With r2SCAN, we obtain for orthorhombic Sc3HfIr2 (space group Pmc2_1, no. 26) a field gradient Vzz (Hf) of -4.56 ×10²¹ V/m², a quadrupole coupling size (Hf) of 372 MHz and a highest NQR line (Hf) of 79.1 MHz.
With r²SCAN+rVV10, we obtain for monoclinic Al3AsSe3 (space group Cm, no. 8) a shear modulus of 28.4 GPa, a Young's modulus of 70.9 GPa, a Poisson ratio of 0.25, a density of 3.86 g/cm³, a hydrostatic bulk modulus of 46.7 GPa and a universal anisotropy index of 0.95.
Calculations on tetragonal Hf2Co2Cu (space group P4/mbm, no. 127) with PBEsol (remark: without LO-TO splitting) yield a highest zone-center phonon of 250 cm-1.
Calculations on Zn3GeF8 (space group Cm) with r²SCAN shifted to the HSE06 gap yield a refractive index at 589 nm (at 6° from c) of 1.50, a refractive index at 589 nm (along b) of 1.52 and a refractive index at 589 nm (nearly perpendicular to the bc plane) of 1.53.